{"compound": "MgZnPtO₄", "space_group": "Imma, orthorhombic", "method": "DD-r²SCANH with spin-orbit coupling", "DD-r²SCANH direct–fundamental gap difference Eg,dir − Eg [eV]": 0.00}
{"compound": "InAsO₄", "space_group": "P2₁/c, monoclinic", "method": "DD-r²SCANH with spin-orbit coupling", "DD-r²SCANH direct–fundamental gap difference Eg,dir − Eg [eV]": 0.00}
{"compound": "Li₂Sr₂Mg₂SiTe₃", "space_group": "Pm, monoclinic", "method": "DD-r²SCANH with spin-orbit coupling", "DD-r²SCANH direct–fundamental gap difference Eg,dir − Eg [eV]": 0.06}
{"compound": "ZnSc₂O₄ spinel", "method": "DD-r²SCANH with spin-orbit coupling", "DD-r²SCANH direct–fundamental gap difference Eg,dir − Eg [eV]": 0.00}
{"compound": "BeAlBS₄", "space_group": "I-4, tetragonal", "method": "DD-r²SCANH", "DD-r²SCANH direct–fundamental gap difference Eg,dir − Eg [eV]": 0.00}
{"compound": "NaPF6", "space_group": "Fm-3m", "method": "DD-r²SCANH", "DD-r²SCANH direct–fundamental gap difference Eg,dir − Eg [eV]": 0.00}
{"compound": "CdBeS₂", "space_group": "I-42d, tetragonal", "method": "DD-r²SCANH with spin-orbit coupling", "DD-r²SCANH direct–fundamental gap difference Eg,dir − Eg [eV]": 0.00}
{"compound": "Zr₂Se₅S", "space_group": "Pm, monoclinic", "method": "DD-r²SCANH with spin-orbit coupling", "DD-r²SCANH direct–fundamental gap difference Eg,dir − Eg [eV]": 0.08}
{"compound": "NaTaN₂", "space_group": "R-3m, rhombohedral", "method": "DD-r²SCANH with spin-orbit coupling", "DD-r²SCANH direct–fundamental gap difference Eg,dir − Eg [eV]": 0.59}
{"compound": "Sr2OsH6", "space_group": "Fm-3m", "method": "DD-r²SCANH with spin-orbit coupling", "DD-r²SCANH direct–fundamental gap difference Eg,dir − Eg [eV]": 0.12}
{"compound": "CdTe", "method": "DD-r²SCANH with spin-orbit coupling", "DD-r²SCANH direct–fundamental gap difference Eg,dir − Eg [eV]": 0.00}
{"compound": "BaSiO₃", "space_group": "P-1, triclinic", "method": "DD-r²SCANH with spin-orbit coupling", "DD-r²SCANH direct–fundamental gap difference Eg,dir − Eg [eV]": 0.00}